Calculated properties

Task: estimate the SevenNet-0 (machine-learned potential) result for MgZnS2 in P4/mmm.
Answer: unit cell volume 69.23 Å³, number of formula units Z 1 and volume per atom 17.31 Å³